First-principles data

Q: What does DFT (r2SCAN) give for Hf2Sc2N3 (C2/m, No. 12)?
A: The single-crystal elastic constant C44 is 134 GPa, the single-crystal elastic constant C55 is 105 GPa, the single-crystal elastic constant C66 is 147 GPa, the single-crystal elastic constant C15 is 7.1 GPa, the single-crystal elastic constant C25 is -1.2 GPa and the single-crystal elastic constant C35 is -25.7 GPa.

Q: What does DFT (PBEsol) give for W11Ta5 (Pm, No. 6)?
A: The formation energy is -0.09 eV atom⁻¹.